[DFT-r2SCAN] Al3NbO12P2 in C2: volume of the conventional unit cell (36 atoms) = 507.2 Å³
[r2SCAN+rVV10] Nb9Mn2S6 in P-62m: volume of the conventional unit cell = 309.6 Å³, number of formula units Z = 1
[DFT-PBEsol] Li2NiIn in F-43m: volume of the conventional unit cell (16 atoms) = 229.2 Å³, volume per atom = 14.33 Å³
[DFT-PBE] wolframite-type magnesium tungstate: volume of the conventional unit cell (Z = 2) = 135.6 Å³
[PBEsol+U] AlHgAgTe3 in Cm: volume of the conventional unit cell = 377.7 Å³, number of formula units Z = 2, volume per atom = 31.48 Å³
[vdW-DF-cx] GeSi7 in Amm2: volume of the conventional unit cell = 328.8 Å³, number of formula units Z = 2, volume per atom = 20.55 Å³
[SevenNet-l3i5 (machine-learned potential)] lutetium niobate (LuNbO4) in P-4m2: volume of the conventional unit cell (Z = 1) = 67.87 Å³
[SevenNet-l3i5 (machine-learned potential)] vacancy-ordered double perovskite WRb2Cl6 in Fm-3m: volume of the conventional unit cell (36 atoms) = 1085 Å³
[DFT-PBE] Zn2MgO3 in C2: volume of the conventional unit cell (Z = 4) = 298.2 Å³
[DFT-r2SCAN] Pb2Mn2Y in I4/mmm (remark: not the ground state): volume of the conventional unit cell = 242.1 Å³, number of atoms in the cell = 10
[r2SCAN+rVV10] vanadium pentoxide (V2O5) in C2/m: volume of the conventional unit cell = 349.4 Å³, number of formula units Z = 4
[MACE-MPA-0 (machine-learned potential)] NiIr in R-3m: volume of the conventional unit cell (hexagonal axes, 6 atoms) = 77.51 Å³
[DFT-PBEsol] Cu10NiCo in C2/m: volume of the conventional unit cell (24 atoms) = 267.1 Å³
[DFT-r2SCAN] SnRh3 in I4/mmm: volume of the conventional unit cell = 121.0 Å³, number of formula units Z = 2
[DFT-PBE] Ca2SbCl in P3m1: volume of the conventional unit cell (4 atoms) = 139.1 Å³
[DFT-HSE06] B1 strontium telluride: volume of the conventional unit cell (Z = 4) = 300.6 Å³
[PET-MAD-S 1.6 (machine-learned potential)] dizirconium silicide (Zr2Si) in I4/mcm: volume of the conventional unit cell = 235.0 Å³, number of formula units Z = 4
[r2SCAN+rVV10] ScKTe2 in P6_3/mmc: volume of the conventional unit cell = 256.2 Å³, number of atoms in the cell = 8, volume per atom = 32.02 Å³
[DFT-r2SCAN] BaW2O4 in I41/amd: volume of the conventional unit cell = 360.1 Å³, number of atoms in the cell = 28
[DFT-PBEsol] Ni5PdFeMn in P4/mmm: volume of the conventional unit cell (8 atoms) = 91.10 Å³
[DFT-r2SCAN] BiGa2Sr2 in Cmmm: volume of the conventional unit cell = 294.4 Å³, number of atoms in the cell = 10, volume per atom = 29.44 Å³
[DFT-r2SCAN] hexagonal dicobalt germanide: volume of the conventional unit cell (Z = 2) = 66.96 Å³, volume per atom = 11.16 Å³
[r2SCAN+rVV10] BiLa4PTe2 in P2/m: volume of the conventional unit cell = 263.0 Å³, number of atoms in the cell = 8
[DFT-r2SCAN] GaPd6As in P4/mmm: volume of the conventional unit cell = 118.8 Å³, number of formula units Z = 1, volume per atom = 14.85 Å³
[DFT-PBEsol] Ba8ZnCd3 in C2/m: volume of the conventional unit cell = 1025 Å³, number of atoms in the cell = 24
[PET-OMAD-S+D3(BJ) (machine-learned potential)] C6H18AlCl3N2 in Pnma: volume of the conventional unit cell (120 atoms) = 1124 Å³
[DFT-PBEsol] HfSnO4 in P21/m: volume of the conventional unit cell = 137.0 Å³, number of atoms in the cell = 12
[DFT-r2SCAN] MgCa4 in I4/m: volume of the conventional unit cell (Z = 2) = 386.7 Å³
[DFT-r2SCAN] Al2Ir in Immm: volume of the conventional unit cell (Z = 2) = 84.09 Å³
[DFT-PBEsol] SrPbRu2O6 in I-42m: volume of the conventional unit cell (Z = 2) = 239.7 Å³, volume per atom = 11.99 Å³
[r2SCAN+rVV10] Tl6O2Se in P31m: volume of the conventional unit cell (Z = 1) = 230.4 Å³, volume per atom = 25.60 Å³
[DFT-PBE] AlInAsSb in R3m: volume of the conventional unit cell (hexagonal axes, 12 atoms) = 358.1 Å³